First-principles data

Calculations on CsAsH₂ (Amm2, #38) with r2SCAN+rVV10 yield a unit cell volume (8 atoms) of 182.8 Å³ and a volume per atom of 22.85 Å³. With r2SCAN meta-GGA, we obtain for A15 V3Si (Pm-3n) a unit cell volume of 102.8 Å³ and a number of atoms in the cell of 8. Calculations on alpha-Cs3Sb2Cl9 (P-3m1) with r2SCAN meta-GGA yield a unit cell volume (Z = 1) of 473.5 Å³ and a volume per atom of 33.82 Å³. Calculations on H₂SO₄ (C2/c, #15) with r2SCAN+D4 yield a unit cell volume (28 atoms) of 296.8 Å³. With r2SCAN meta-GGA, we obtain for Ag₂Cu₂TiS₄ (silver copper titanium sulfide) (I4̄2m, #121) a unit cell volume of 357.0 Å³ and a number of atoms in the cell of 18. Calculations on YAg₇Al₅ intermetallic (Imm2, #44) with r2SCAN meta-GGA yield a unit cell volume of 452.7 Å³ and a number of atoms in the cell of 26. With HSE06 hybrid DFT, we obtain for PdGe₂O₆ (Pbcn, #60) a unit cell volume (36 atoms) of 341.6 Å³. With r2SCAN meta-GGA, we obtain for NH₄Sb₄F₁₃ (I4̄, #82) a unit cell volume (Z = 2) of 590.5 Å³. With r2SCAN meta-GGA, we obtain for NaSr₂OsO₆ (sodium strontium osmium oxide) (P2₁/c, #14) a unit cell volume (Z = 2) of 267.8 Å³ and a volume per atom of 13.39 Å³. Calculations on BeMg₃S₄ (beryllium magnesium sulfide) (P4̄3m, #215) with r2SCAN meta-GGA yield a unit cell volume (8 atoms) of 162.7 Å³. Calculations on κ-Co₃AlC with WC yield a unit cell volume of 50.47 Å³ and a number of atoms in the cell of 5. With r2SCAN meta-GGA, we obtain for RbZr2Ir3Pt2Al2As2 (P-3m1) a unit cell volume of 228.2 Å³ and a number of formula units Z of 1. Calculations on USbTe (P4/nmm) with DFT (PBEsol) yield a unit cell volume of 159.3 Å³, a number of atoms in the cell of 6 and a volume per atom of 26.56 Å³. With DFT (PBEsol), we obtain for Al₂GaP₃ (aluminum gallium phosphide) (Cc, #9) a unit cell volume of 488.5 Å³, a number of formula units Z of 4 and a volume per atom of 20.35 Å³. With EAM (force field), we obtain for Fe₃Co₄Ni₅ intermetallic (Pmm2, #25) a unit cell volume (Z = 1) of 134.0 Å³. With DFT (PBE), we obtain for TiAs (titanium arsenide) (P6₃/mmc, #194) a unit cell volume of 139.7 Å³ and a number of atoms in the cell of 8. With r2SCAN meta-GGA, we obtain for BaAuAl intermetallic (Pnma, #62) a unit cell volume (12 atoms) of 352.6 Å³. Calculations on Ta₃Mn₈Hg intermetallic (P3m1, #156) with DFT (PBEsol) yield a unit cell volume of 152.6 Å³ and a number of atoms in the cell of 12. Calculations on CrHfSbO6 (P-31c) with r2SCAN+U yield a unit cell volume (Z = 2) of 202.9 Å³. Calculations on HfZrNbTe₆ (hafnium zirconium niobium telluride) (P3m1, #156) with rVV10 yield a unit cell volume of 270.3 Å³ and a number of atoms in the cell of 9. With r2SCAN+rVV10, we obtain for BeNH (P4/nmm) a unit cell volume (6 atoms) of 42.54 Å³. Calculations on LuNi₄Sn intermetallic (F4̄3m, #216) with DFT (PBEsol) yield a unit cell volume (Z = 4) of 327.4 Å³. Calculations on Hg₅ZnS₄TeSe (Pm, #6) with r2SCAN meta-GGA yield a unit cell volume of 323.3 Å³ and a number of formula units Z of 1. With PET-MAD-S 1.6 (machine-learned potential), we obtain for Mo₃Ir₂Cu₃ intermetallic (Amm2, #38) a unit cell volume of 223.8 Å³, a number of formula units Z of 2 and a volume per atom of 13.99 Å³. Calculations on ScZrTc₄ intermetallic (F4̄3m, #216) with r2SCAN meta-GGA yield a unit cell volume (Z = 4) of 405.4 Å³. With PBE+D3(BJ), we obtain for Ti₄S₂Se₃Te₃ (P3m1, #156) a unit cell volume of 259.3 Å³ and a number of formula units Z of 1. Calculations on Li2Ni2H3 (Cmmm) with r2SCAN meta-GGA yield a unit cell volume of 101.1 Å³ and a number of formula units Z of 2. With r2SCAN meta-GGA, we obtain for Ta₂Mo₅ intermetallic (R3̄m, #166) a unit cell volume (hexagonal axes) of 341.7 Å³ and a number of atoms in the cell of 21. Calculations on MgHfO₃ (magnesium hafnium oxide) (R3̄, #148) with HSE06 hybrid DFT yield a unit cell volume (hexagonal axes) of 344.6 Å³ and a number of atoms in the cell of 30. With DFT (PBEsol), we obtain for ZrTiMoO6 (P1) a unit cell volume (Z = 1) of 94.18 Å³. With SevenNet-0 (machine-learned potential), we obtain for KTlSnF₆ (potassium thallium tin fluoride) (P3m1, #156) a unit cell volume (Z = 1) of 157.1 Å³. Calculations on PdRhO2 (R-3m) with DFT (PBE) yield a unit cell volume (hexagonal axes) of 148.2 Å³, a number of formula units Z of 3 and a volume per atom of 12.35 Å³.